Calculated properties

| formula | space group | system | method | remark | result |
|---|---|---|---|---|---|
| La-Ir-Al compound LaIr2Al3 | No. 191 | - | DFT (r2SCAN) | - | Fermi-level density of states g(EF) in the presence of SOC 0.42 per eV per atom; cohesive energy with SOC 5.39 eV atom⁻¹ |
| GdScO3 | Pnma | - | r2SCAN shifted to the HSE06 gap | - | direct absorption edge (α = 1 μm⁻¹) 6.29 eV; calculated optical absorption onset relative to Eg 0.10 eV; direct absorption edge (α = 10 μm⁻¹) 6.50 eV; α at 589 nm (direct transitions only) 0.00 per μm; ideal PCE at 0.5 μm absorber thickness (direct transitions only) 0.0 % |
| magnesium aluminum selenide MgAl2Se4 | No. 166 | (0001) surface | r2SCAN+rVV10 | - | valence band maximum below the vacuum level 5.19 eV |
| Y5AsTe4 | No. 139 | - | r2SCAN+rVV10 | - | N_4d(EF) of Y in states/(eV·Y atom) 0.66; N_4s(EF) of As in states/(eV·As atom) 0.004; N_4p(EF) of As in states/(eV·As atom) 0.053; N_5s(EF) of Te in states/(eV·Te atom) 0.006; N_5p(EF) of Te in states/(eV·Te atom) 0.084 |
| La-Ir-Au compound La2IrAu | No. 11 | - | DFT (r2SCAN) | - | calculated band gap 0.00 eV |
| Dy-Ni-Ga compound Dy3Ni6Ga2 | No. 229 | - | DFT (r2SCAN) | - | avg. on-site spring constant k of Dy 114 N/m; avg. on-site spring constant k of Ni 104 N/m; avg. on-site spring constant k of Ga 131 N/m |
| Nb2AuIn | I4/mmm | - | DFT (r2SCAN) | - | plasma energy 4.81 eV; root-mean-square Fermi velocity 4.72 ×10⁵ m/s; λ × ρ0 11.5 ×10⁻¹⁶ Ω m²; minimum plasma energy ħω_p 4.08 eV; maximum plasma frequency 5.13 eV; resistivity × MFP along the best axis 9.67 ×10⁻¹⁶ Ω m² |
| ordered W0.5Mo0.5Se2 | No. 164 | free carriers (electrons) | r2SCAN + spin-orbit coupling | The undoped crystal's own electrons and holes change the coefficient by 10 μV/K or more up to 10¹⁸ per cm³ at 900 K, and the second set's often at heavier doping and lower temperature too. Those values hang on the gap, and on giving electrons and holes the same relaxation time. r2SCAN usually makes a gap too narrow. HSE06 gives these bands a gap of 1.31 eV | thermoelectric power at room temperature and a carrier density of 1e+18 cm⁻³ -590 uV/K; thermoelectric power at room temperature and a carrier density of 1e+19 cm⁻³ -393 uV/K; thermoelectric power at room temperature and a carrier density of 1e+20 cm⁻³ -205 uV/K; thermoelectric power at room temperature and a carrier density of 1e+21 cm⁻³ -66 uV/K |
| indium germanide In3Ge2 | No. 63 | - | DFT (r2SCAN) | - | magnetic moment 0.00 μB/atom |
| In5GaAs3Sb3 | No. 156 | - | MACE-MPA-0 (machine-learned potential) | - | Hill-averaged shear modulus GH 18.79 GPa; Young's modulus E in the Hill approximation 49.47 GPa; second-order elastic constant C11 75.43 GPa; second-order elastic constant C12 31.86 GPa; second-order elastic constant C13 26.67 GPa; second-order elastic constant C33 82.46 GPa |
| KH3PO3F | No. 14 | - | DFT (r2SCAN) | - | bulk modulus B0 16 GPa |
| calcium iron nickel silicide CaFeNiSi2 | No. 5 | - | vdW-DF2 | doubtful: it includes the strain energy of another functional's geometry | formation enthalpy -0.40 eV atom⁻¹ |
| TaCrPt6 | P4/mmm | - | r2SCAN + spin-orbit coupling | - | local orbital moment on Cr for spin quantisation along the c axis 0.074 μB |
| CaLaAlO4 | I4mm | - | DFT (r2SCAN) | - | square root of the c-axis mean-square displacement (MSD) of Ca at 298 K 0.069 Å; root-mean-square displacement of calcium perpendicular to the c axis at 298 K 0.088 Å; square root of the c-axis mean-square displacement (MSD) of La at 298 K 0.057 Å; root-mean-square displacement of lanthanum perpendicular to the c axis at 298 K 0.064 Å; square root of the c-axis mean-square displacement (MSD) of Al at 298 K 0.080 Å; root-mean-square displacement of aluminum perpendicular to the c axis at 298 K 0.054 Å |
| KCaF3 | Pm-3m | - | DFT (r2SCAN) | - | ⟨V_Bader⟩(K) 21.8 Å³; ⟨V_Bader⟩(Ca) 11.1 Å³; ⟨V_Bader⟩(F) 17.8 Å³ |
| ordered RhSn0.75Si0.25 | No. 6 | - | DFT (r2SCAN) | - | unscreened free-electron (Drude) plasma energy 4.81 eV; unscreened plasma energy (minimum over polarisation directions) 2.72 eV; energy of the lowest plasmon mode 17.00 eV; solar absorptance αs (opaque) 45 %; daylight transmission at 10 nm thickness 29 %; spectral width of the hyperbolic regime 0.00 eV |
| WCr2Ga | P4/mmm | - | DFT (r2SCAN) | - | plasma energy 2.69 eV; root-mean-square Fermi velocity 4.68 ×10⁵ m/s; λ × ρ0 34.3 ×10⁻¹⁶ Ω m²; minimum plasma energy ħω_p 2.14 eV; maximum plasma frequency 2.93 eV; resistivity × MFP along the best axis 29.2 ×10⁻¹⁶ Ω m² |
| CuCo2(PO4)2 | No. 2 | - | r2SCAN+U and HSE06 | - | frequency of the highest polar LO mode 1169 cm⁻¹ |
| Ta-Mn-Ru compound Ta2MnRu | No. 225 | - | DFT (r2SCAN) | - | L* (CIELAB colour) 80; CIELAB a* (+ red, − green) -1; colour coordinate b* -2; CIELAB chroma C* 3 |
| barium dysprosium zinc oxide Ba5Dy8Zn4O21 | No. 87 | - | DFT (r2SCAN) | 4f levels left out | E_hull 0.0 meV/atom; crystal density 7.97 g/cm^3 |
| ordered Cd0.5Zn0.5Te | No. 25 | - | PET-OMat-S (machine-learned potential) | - | frequency of the lowest Γ-point optical mode (negative values denote imaginary frequencies) 28.76 cm⁻¹ |
| strontium zinc phosphide Sr2ZnP2 | No. 72 | substitutional erbium on the strontium site (Er_Sr), at the defect's most favorable μ limit | r2SCAN+rVV10 with HSE06 band edges | - | E_form (EF at midgap) 1.01 eV |
| Pt2Ag | - | (11-20) film, about 12 Å thick ({110} on the underlying cubic axes), with Li for the outermost Ag | DFT-PBEsol | - | DOS within ~0.2 eV of EF 1.138 states/eV per atom |
| Pb7SSe5Te | No. 160 | +3% [0001] uniaxial strain, lateral dimensions fixed | DFT-PBEsol | - | calculated direct gap Eg,dir 0.331 eV |
| thallium thorium fluoride TlThF5 | No. 14 | - | DFT (r2SCAN) | - | density-of-states mass of conduction electrons 7.2 m₀; effective density of states for electrons at room temperature 4.9e+20 cm⁻³; energy separation between the two lowest conduction bands 0.00 eV; hole effective mass mp* 6.5 m₀; hole density-of-states effective mass 7.8 m₀; hole effective density of states (Nv) at room temperature 5.5e+20 cm⁻³ |
| CuScSeS | No. 12 | - | hybrid DFT (HSE06) | - | calculated band gap 1.62 eV |
| BaSrAg2Se2F2 | No. 99 | - | r2SCAN + spin-orbit coupling | - | relaxation-time-normalized electrical conductivity of the undoped crystal parallel to the a axis at 900 K 0.00050 ×10¹⁸ per Ω m s; undoped electrical conductivity over relaxation time along the c axis at 900 K 0.00024 ×10¹⁸ per Ω m s |
| bismuth iron oxide BiFeO4 | No. 88 | - | r2SCAN+U | - | ⟨V_Bader⟩(Bi) 12.3 Å³; ⟨V_Bader⟩(Fe) 8.3 Å³; ⟨V_Bader⟩(O) 12.1 Å³ |
| KAgP2O6 | P21/c | - | DFT (r2SCAN) | - | E_hull 0.0 meV/atom; cohesive energy per atom 4.84 eV atom⁻¹; crystal density 3.43 g/cm^3 |
| K(O2)4 | No. 1 | - | r2SCAN+rVV10 | - | E_hull 17 meV/atom; cohesive energy per atom 3.00 eV atom⁻¹; crystal density 2.01 g/cm^3 |
| Co-Ni compound CoNi4 | No. 12 | - | vdW-DF2 | - | calculated band gap 0.00 eV |
| L12 ZrRh3 | - | - | LAK | - | G_iso 103 GPa; Young's modulus (isotropic average) 264 GPa; isotropic transverse contraction ratio 0.275; second-order elastic constant C11 291 GPa; second-order elastic constant C12 147 GPa; second-order elastic constant C13 147 GPa |